Q: What does PBEsol+SOC give for AlCo2Mn (P4/mmm, tetragonal) (remark: doubtful: the average over energy may be far from the value at the Fermi level itself, and can even change the other way)?
A: The average DOS within approximately ±0.4 eV of the Fermi level is 0.650 states/eV per atom.

Q: What does r²SCAN give for Sc8Fe3RuPd4 (I4/mmm) (remark: doubtful)?
A: The average DOS within approximately ±0.4 eV of the Fermi level is 0.324 states/eV per atom.

Q: What does HSE06 give for B2Ni3Sc (P6/mmm, hexagonal)?
A: The average DOS within approximately ±0.4 eV of the Fermi level is 0.413 states/eV per atom.

Q: What does mBEEF give for Al3Ni2Y (P6/mmm, hexagonal)?
A: The average DOS within approximately ±0.4 eV of the Fermi level is 0.445 states/eV per atom.

Task: estimate the r2SCAN+rVV10 result for NbSSe (R3m, rhombohedral) (SL with (m, n) = (2, 2)).
Answer: average DOS within approximately ±0.4 eV of the Fermi level 0.702 states/eV per atom

Q: What does r2SCAN+SOC give for a neutral vacancy on the Cu sublattice in CuIr3 (C2/m, monoclinic) (36-atom host supercell)?
A: The average DOS within approximately ±0.4 eV of the Fermi level is 0.890 states/eV per atom.

Q: What does LDA give for P substituting for Ge (site 1 of 5) in CGe5Si3Sn3 (Cm, monoclinic) (substitution level 1/15)?
A: The average DOS within approximately ±0.4 eV of the Fermi level is 0.152 states/eV per atom.

Task: estimate the PBEsol result for N2W (Fm-3m, cubic).
Answer: average DOS within approximately ±0.4 eV of the Fermi level 0.674 states/eV per atom

Q: What does TASK give for W substituting for Zr in InNZr2 MAX phase (W doping level: 6.25%)?
A: The average DOS within approximately ±0.4 eV of the Fermi level is 0.377 states/eV per atom.

Q: What does r²SCAN give for Pd6AlPb (Amm2)?
A: The average DOS within approximately ±0.4 eV of the Fermi level is 0.618 states/eV per atom.

Task: estimate the WC result for Nb5Si3 (P63/mcm).
Answer: average DOS within approximately ±0.4 eV of the Fermi level 0.720 states/eV per atom

Task: estimate the HSE06 result for a neutral vacancy on the Lu sublattice (8-fold site) in Lu5Rh3 (P6_3/mcm, hexagonal) (32-atom host supercell).
Answer: average DOS within approximately ±0.4 eV of the Fermi level 0.480 states/eV per atom

Task: estimate the vdW-DF2 result for AlCo2GaNi2Ti2 (P-4m2, tetragonal).
Answer: average DOS within approximately ±0.4 eV of the Fermi level 0.913 states/eV per atom, spin polarisation in the vicinity of the Fermi level -2.65 % and max. atomic spin moment ms 0.233 μ_B

Task: estimate the TASK result for Ni3Ru7 (P-6m2, hexagonal).
Answer: average DOS within approximately ±0.4 eV of the Fermi level 0.999 states/eV per atom, spin polarisation in the vicinity of the Fermi level -30.90 % and max. atomic spin moment ms 0.820 μ_B

Q: What does r2SCAN+rVV10 give for HfTi2PtSe8 (P2/m) (+2.4% shear strain between [100] and [010])?
A: The average DOS within approximately ±0.4 eV of the Fermi level is 0.239 states/eV per atom, the strain-induced change in total energy is 1.758 meV per atom and the shear stress is 1.000 GPa.

Q: What does optB88-vdW give for BaPdSn3 (Fmm2, orthorhombic)?
A: The average DOS within approximately ±0.4 eV of the Fermi level is 0.401 states/eV per atom.

Task: estimate the mBEEF result for Au substituting for Rh (next to 4 Rh, 8 Ti and 2 V) in Rh5Ti6V (C2/m, monoclinic) (substitution level 1/15).
Answer: average DOS within approximately ±0.4 eV of the Fermi level 0.879 states/eV per atom

Q: What does HISS give for a neutral Hf-on-Sc antisite in Hf2Pt2Sc (P4/mbm, tetragonal) (30-atom host supercell)?
A: The average DOS within approximately ±0.4 eV of the Fermi level is 0.634 states/eV per atom.

Task: estimate the PBEsol result for Mn substituting for Cu in CuP2Zr (P4/nmm, tetragonal) (substitution level 1/8).
Answer: average DOS within approximately ±0.4 eV of the Fermi level 0.344 states/eV per atom, spin polarisation in the vicinity of the Fermi level -15.57 %, net μ_spin per cell 2.397 μ_B and max. atomic spin moment ms 2.123 μ_B

Q: What does HSE06 give for InNb3 (Pm-3n, cubic)?
A: The average DOS within approximately ±0.4 eV of the Fermi level is 0.992 states/eV per atom.

Task: estimate the HSE06 result for La2Co2PbGe3Si2 (Ima2).
Answer: average DOS within approximately ±0.4 eV of the Fermi level 0.279 states/eV per atom

Q: What does HSEsol give for ScTi3 (P6_3/mmc, hexagonal)?
A: The average DOS within approximately ±0.4 eV of the Fermi level is 0.678 states/eV per atom.

Q: What does r²SCAN give for Ag3Au2Pd5Sn2 (Cm, monoclinic)?
A: The average DOS within approximately ±0.4 eV of the Fermi level is 0.335 states/eV per atom.

Q: What does r2SCAN+D3(BJ) give for HfNbSSeTe2 (P1, triclinic) (remark: doubtful: the average over energy may be far from the value at the Fermi level itself, and can even change the other way)?
A: The average DOS within approximately ±0.4 eV of the Fermi level is 0.467 states/eV per atom.

Task: estimate the OFR2 result for Au6In5Bi (R32).
Answer: average DOS within approximately ±0.4 eV of the Fermi level 0.370 states/eV per atom

Task: estimate the r2SCAN+D3(BJ)+SOC result for Cu4Hf3Si4 (C2/m, monoclinic).
Answer: average DOS within approximately ±0.4 eV of the Fermi level 0.369 states/eV per atom

Q: What does PBEsol give for AuCd2In2Rh (P4/mmm, tetragonal) (SL with (m, n) = (4, 4))?
A: The average DOS within approximately ±0.4 eV of the Fermi level is 0.425 states/eV per atom.

Q: What does r²SCAN give for AgAuBr2CuI2 (C2, monoclinic) (SL with (m, n) = (1, 1))?
A: The average DOS within approximately ±0.4 eV of the Fermi level is 0.822 states/eV per atom.

Q: What does optPBE-vdW give for Ag5Se4 (I4/m, tetragonal)?
A: The average DOS within approximately ±0.4 eV of the Fermi level is 0.476 states/eV per atom.

Task: estimate the SG4 result for FrRbS3Se (Cm, monoclinic).
Answer: average DOS within approximately ±0.4 eV of the Fermi level 0.500 states/eV per atom

Q: What does PBEsol give for Al6N4PAs (P3m1) (on the lattice of Ga6N4PAs)?
A: The average DOS within approximately ±0.4 eV of the Fermi level is 0.125 states/eV per atom, the Voigt–Reuss–Hill shear modulus is 53.79 GPa, the VRH Young's modulus is 137.2 GPa, the elastic stiffness coefficient c11 is 170.5 GPa, the elastic stiffness coefficient c12 is 48.61 GPa and the elastic stiffness coefficient c13 is 73.01 GPa.

Q: What does PBEsol give for Al2AsGaN2 (P3m1, trigonal)?
A: The average DOS within approximately ±0.4 eV of the Fermi level is 0.137 states/eV per atom.